Calculated properties

Calculations on hexagonal CaZnSi [P63/mmc, No. 194] with r²SCAN yield a total e–ph coupling constant of 0.14, a partial λ of the lowest three phonon branches relative to λ_tot of 23 %, a Tc of 0.00 K, a superconducting Tc from anisotropic theory of 0.00 K, an electronic specific heat coefficient γ including electron-phonon enhancement of 1.2 mJ/(K² mol of formula units) and a total density of states at EF (spin up + spin down) of 0.15 per eV per atom.

Calculations on hexagonal La2NiPtP2 [P-6m2, No. 187] with r²SCAN yield a total e–ph coupling constant of 0.29, a partial λ of the lowest three phonon branches relative to λ_tot of 26 %, a Tc of 0.00 K, a superconducting Tc from anisotropic theory of 0.00 K, an electronic specific heat coefficient γ including electron-phonon enhancement of 5.6 mJ/(K² mol of formula units) and a total density of states at EF (spin up + spin down) of 0.30 per eV per atom.

Calculations on La2Pd2Ag [P4/mbm] with r²SCAN yield a total e–ph coupling constant of 0.61, a partial λ of the lowest three phonon branches relative to λ_tot of 20 %, a Tc of 1.4 K, a superconducting Tc from anisotropic theory of 1.9 K, a superconducting transition temperature from the McMillan formula of 1.5 K and a superconducting transition temperature from the Allen–Dynes formula of 1.6 K.

Calculations on hexagonal Zr5Rh3 [P63/mcm, No. 193] with r²SCAN yield a total e–ph coupling constant of 1.24, a partial λ of the lowest three phonon branches relative to λ_tot of 38 %, a Tc of 7.6 K, a superconducting Tc from anisotropic theory of 7.9 K, a superconducting transition temperature from the McMillan formula of 7.5 K and a superconducting transition temperature from the Allen–Dynes formula of 8.2 K.

With PBEsol, we obtain for Cu3Au-type MnNi3 an EPC constant λ for minority-spin electrons of 0.20 and a transport e-ph coupling strength of minority-spin electrons of 0.23.